[PBEsol] tetragonal AgFeGa₂Rh₄ (No. 123): unit cell volume (8 atoms) = 109.9 Å³
[r2SCAN] monoclinic Mn₄O₁₅Sr₇ (No. 14): volume of the unit cell (52 atoms) = 677.6 Å³
[EAM (force field)] tetragonal AgPdZr₄ (No. 97): unit cell volume (12 atoms) = 255.9 Å³, volume per atom = 21.32 Å³
[r2SCAN] SmMnSi2 (Cmcm): cell volume V (Z = 4) = 287.2 Å³
[HSE12s] tetragonal AuPtTi (No. 129): cell volume V = 96.08 Å³, number of atoms in the cell = 6, volume per atom = 16.01 Å³
[vdW-DF2] cubic In₂Lu₆O (No. 225): cell volume (Z = 4) = 894.9 Å³, volume per atom = 24.86 Å³
[PBEsol] hexagonal AlB₈Cd₃ (No. 191): cell volume V (Z = 1) = 123.1 Å³, volume per atom = 10.26 Å³
[PBEsol] L12 InPt₃ (No. 221): unit cell volume (Z = 1) = 63.66 Å³, volume per atom = 15.91 Å³
[r2SCAN] trigonal SiTaTi (No. 156): unit cell volume = 49.91 Å³, number of formula units Z = 1, volume per atom = 16.64 Å³
[PET-MAD-S 1.6+D3(BJ) (machine-learned potential)] orthorhombic AlAs₃Ga₂ (No. 21): volume of the conventional unit cell (Z = 4) = 539.9 Å³
[PBE] rhombohedral Al₃Au₃Zn (No. 161): unit-cell volume (hexagonal axes) = 727.4 Å³, number of formula units Z = 6
[r2SCAN] orthorhombic CuVZn₆ (No. 38): volume of the unit cell = 220.6 Å³, number of formula units Z = 2
[r2SCAN] monoclinic Cu₂Li₃O₆Sb (No. 15): unit cell volume (Z = 4) = 479.0 Å³
[PBE] L21 Au₂InLu: unit cell volume = 332.9 Å³, number of atoms in the cell = 16
[PBEsol] monoclinic Ge₂O₈SiSn (No. 6): volume of the conventional unit cell = 116.6 Å³, number of formula units Z = 1
[r2SCAN] tetragonal CPThU (No. 129): conventional cell volume (Z = 2) = 166.6 Å³, volume per atom = 20.83 Å³
[r2SCAN] Ca3Mg2 (Fdd2): volume of the unit cell = 1368 Å³, number of atoms in the cell = 40
[GAM] Co5Al (Amm2): unit-cell volume = 137.5 Å³, number of atoms in the cell = 12, volume per atom = 11.46 Å³
[PBE] orthorhombic GeHfO₈Sn₂ (No. 71): volume of the unit cell = 287.3 Å³, number of atoms in the cell = 24
[vdW-DF-C09] orthorhombic CuSr₂ (No. 58): unit-cell volume = 223.4 Å³, number of formula units Z = 2
[PET-MAD-S 1.6 (machine-learned potential)] hexagonal BiLi₃ (No. 194): unit cell volume = 160.5 Å³, number of formula units Z = 2
[r2SCAN] Re7Os (Fm-3m): unit-cell volume (Z = 4) = 468.8 Å³, volume per atom = 14.65 Å³
[r2SCAN] orthorhombic As₃Sc₂Y (No. 71): cell volume V (Z = 2) = 263.5 Å³
[r2SCAN] Pd4Cu5Al (P4/mmm): conventional cell volume (Z = 1) = 130.1 Å³, volume per atom = 13.01 Å³